compound & space group & functional & remark & magnetic moment [μB/formula unit] \\
\hline
cubic FeIrCuZn intermetallic & #216 & r2SCAN & another spin order may be lower & 3.62 \\
rhombohedral thallium lutetium fluoride TlLuF$_6$ & #148 & r2SCAN & - & 0.00 \\
hexagonal titanium iron arsenide TiFeAs & #189 & r2SCAN & other calculations of this phase find no net moment & 1.46 \\
cubic ZrFe$_4$Ir intermetallic & #216 & r2SCAN & - & 10.64 \\
cubic NbBaO$_3$ & - & PBEsol & - & 0.00 \\
orthorhombic scandium tin oxide Sc$_2$SnO$_5$ & #63 & r²SCAN+rVV10 & - & 0.00 \\
orthorhombic cadmium manganese oxide CdMn$_2$O$_4$ & #74 & r²SCAN+rVV10 & another spin order may be lower & 2.00 \\
orthorhombic AuLa$_4$O$_4$I$_3$ & #38 & rev-vdW-DF2 & - & 0.00 \\
cubic HfFe$_4$Zn intermetallic & #216 & PBEsol & - & 5.76 \\
cubic barium beryllium tungsten oxide Ba$_2$BeWO$_6$ & #225 & r2SCAN & - & 0.00 \\
orthorhombic Mn$_6$WFe intermetallic & #38 & PBEsol & doubtful; another spin order may be lower & 6.49 \\
Fe2NiSi & Imm2 & vdW-DF2 & another spin order may be lower & 4.84 \\
orthorhombic lithium vanadium aluminum oxide Li$_2$VAlO$_4$ & #59 & PBE+U & another spin order may be lower & 2.0 \\
orthorhombic potassium palladium oxide K$_2$Pd$_3$O$_4$ & #69 & r2SCAN & - & 0.00 \\
rhombohedral ZnBaOTe & #160 & HSE06 & - & 0.00 \\
tetragonal Fe$_4$Ni$_2$InGa intermetallic & #115 & r2SCAN & another spin order may be lower & 10.99 \\
cubic GaLiKCsF$_6$ & #216 & r2SCAN & - & 0.00 \\
trigonal Ir$_2$CoAl intermetallic & #156 & PBE & doubtful; another spin order may be lower & 1.14 \\
tetragonal silver scandium molybdenum oxide AgScMoO$_5$ & #139 & r2SCAN & - & 0.00 \\
Fe2PdPt5 & Fmmm & PBE & another spin order may be lower & 7.69 \\
monoclinic Lu$_8$Bi$_7$O$_{32}$As & #5 & r²SCANh & - & 0.00 \\
orthorhombic hafnium tungsten titanium oxide HfWTi$_2$O$_8$ & #65 & BLYP & another spin order may be lower & 1.77 \\
monoclinic Pt$_2$Cu$_5$ intermetallic & #12 & r2SCAN & - & 0.00 \\
orthorhombic potassium oxide K$_2$O$_2$ & #64 & r2SCAN & - & 0.00 \\